Calculated properties

Crystal	Symmetry	Case	Theory	Remark	Result	experiment
Li2ZnSnSe4	Pc	Li on Zn's site	r2SCAN with HSE06 band edges	-	(0/-1) level relative to the valence band maximum 0.53 eV; (0/-1) level's depth below the conduction band minimum 2.04 eV	-
monoclinic NaV(HPO4)2	#15	-	hybrid DFT (HSE06)	-	calculated band gap Eg 3.37 eV	-
Zn4GeTe5	Imm2	-	r2SCAN+rVV10	-	mean atomic volume 29.8 Å^3/atom	-
wurtzite MgSe	P63mc	-	r2SCAN+rVV10	-	formation energy -1.45 eV atom⁻¹	MgSe (phase not stated): formation enthalpy -65.2 kcal/mol (298 K)
rhombohedral Mo15Sn2Se19	#167	-	PET-MAD-S 1.6 (machine-learned potential)	without LO-TO splitting	highest phonon wavenumber at q = 0 (without LO–TO splitting) 273 1/cm	-
Sr8Zr2Ta19Fe19Co2Sb21S8	P3m1	-	DFT (r2SCAN)	the magnetic order is undecided	maximum on-site magnetic moment 0.40 μB; saturation magnetization 0.00 T; abs(P(EF)) 27 %; FM stabilisation energy against the most favourable competing order 1 meV per magnetic atom	-
MgCrO4	Cmcm	-	DFT (r2SCAN)	-	ratio of bulk to shear moduli (K/G) 1.50; longitudinal sound velocity vL 6.50 km s⁻¹; speed of sound (transverse waves) 3.86 km s⁻¹; vm 4.28 km s⁻¹; Debye temperature 555 K; lower limit of lattice thermal conductivity 1.5 W/mK	-
tetragonal BeSnP2	#122	-	DFT (r2SCAN)	-	hole effective mass mh* in the (001) plane 0.34 m0; hole mass parallel to the c-axis 0.41 m0	-
tetragonal BaY2O2	#139	-	r2SCAN+rVV10	-	η of the EFG at Ba 0.00; η of the EFG at Y 0.00	-
tetragonal HfCuSi2	#129	-	DFT (r2SCAN)	-	average energy of a set of vacancies 2.00 eV	-
cubic Ca4Ta6O19	#197	-	r2SCAN+rVV10	-	calculated band gap Eg 3.29 eV	-
orthorhombic Ho2Ru3Ge5	#72	-	DFT (r2SCAN)	-	volume-normalised absorption cross-section of a small spherical particle in water over 400–700 nm 10 μm²/μm³; volume-normalised absorption cross-section of a small spherical particle in water over 700–1350 nm 4.9 μm²/μm³	-
monoclinic CuPSe3	#12	-	r2SCAN+rVV10	-	formation energy -0.14 eV atom⁻¹	-
monoclinic SrCaMgTeO6	#8	-	SevenNet-0+D3(BJ) (machine-learned potential)	doubtful: the cell and its end members may not have kept one structure	mixing energy relative to Sr2MgTeO6 and Ca2MgTeO6 in the C2/m structure 9.154 meV per atom	-
tetragonal Tl2HgSnTe4	#121	-	HSE06 with spin–orbit coupling	-	intrinsic Seebeck coefficient along the a axis at room temperature -164 μV/K; intrinsic Seebeck coefficient along the a axis at 600 K -115 μV/K; intrinsic Seebeck coefficient along the a axis at 900 K -105 μV/K; thermoelectric power of the undoped crystal parallel to the c axis at room temperature -683 μV/K; thermoelectric power of the undoped crystal parallel to the c axis at 600 K -408 μV/K; thermoelectric power of the undoped crystal parallel to the c axis at 900 K -309 μV/K	-
tetragonal Ti3Pt3Ge2Pb	#119	-	HSEsol	-	calculated minimum vertical band gap 1.450 eV	-
Mg2Ni3Rh	R-3m	-	DFT (r2SCAN)	-	Ni atomic magnetic moment μ(Ni) 0.13 μB; Rh atomic magnetic moment μ(Rh) 0.05 μB	-
orthorhombic BaSr3Sn2	#26	at a temperature of 300 K	DFT (r2SCAN)	-	50% quantile of the κL-weighted phonon frequency distribution for a 100 nm grain size 36 1/cm; 90% quantile of the κL-weighted phonon frequency distribution for a 100 nm grain size 87 1/cm	-
BaLa2NiO5	Immm	(010) surface, ending in 2 O over BaLa2NiO, from the bulk band edges	hybrid DFT (HSE06)	-	surface ionisation energy 5.79 eV	-
triclinic Rb2CuCoBr6	#2	-	r2SCAN+U+rVV10	-	formation energy -1.12 eV atom⁻¹	-
orthorhombic Li3TaO4	#31	-	DFT (r2SCAN)	-	me*[100] 0.64 m0; me* along c 0.68 m0; me* along b 0.83 m0	-
monoclinic Ca2HgSe3	#9	-	r2SCAN+rVV10	-	D_calc 4.36 g/cm³; decomposition energy (negative if stable) 271 meV per atom; cohesive energy per atom 3.58 eV atom⁻¹	-
tetragonal LaY2Ni	#123	-	DFT (r2SCAN)	-	η of the EFG at Ni 0.00; abs(CQ) for Ni 6.93 MHz; max. NQR freq. (Ni) 3.47 MHz	-
trigonal PtNiCu2Al6	#156	neutral vacant Cu site (next to 8 Al and 3 Pt), 30-atom supercell, referenced to the pure elements	SevenNet-0 (machine-learned potential)	-	defect formation energy 0.49 eV	-
orthorhombic Mg6Pt2Ga	#71	-	DFT (r2SCAN)	-	mean atomic volume 19.7 Å^3/atom	-
tetragonal MnPd9Cu2	#123	-	DFT (r2SCAN)	-	Mn 3d partial density of states at the Fermi level per eV per Mn atom 0.12; Pd 4d partial density of states at the Fermi level per eV per Pd atom 0.95; Cu 3d partial density of states at the Fermi level per eV per Cu atom 0.15	-
rhombohedral BaTi4Se8	#166	-	r2SCAN+rVV10, with independent particles	-	optical constant k of the film at 365 nm 0.91; film refractive index at 365 nm 3.03	-
tetragonal CuInGeS4	#82	under biaxial strain of +3% in the (100) plane, other dimensions fixed	DD-RSH-CAM	-	calculated band gap Eg 2.77 eV	-
monoclinic Tl4Te2Se5	#8	-	r2SCAN+rVV10	-	average Bader charge of Tl 0.52 e; average Bader charge of Te 0.48 e; average Bader charge of Se -0.61 e	-
VTe2 contact to 1L WS2	-	-	r2SCAN+rVV10	-	unrelaxed separation energy per unit area 0.280 J/m2; monolayer–substrate separation 3.611 Å; WF of the contact 4.837 eV; sheet-induced vacuum level shift 0.044 eV	-
monoclinic Cd(NH3)2Cl2	#12	-	hybrid DFT (HSE06)	-	calculated band gap Eg 5.08 eV	-
monoclinic BiSc6Se3	#11	-	DFT (r2SCAN)	-	Bi 6s partial density of states at the Fermi level per eV per Bi atom 0.009; Bi 6p partial density of states at the Fermi level per eV per Bi atom 0.055; Sc 3d partial density of states at the Fermi level per eV per Sc atom 0.91; Se 4p partial density of states at the Fermi level per eV per Se atom 0.054	-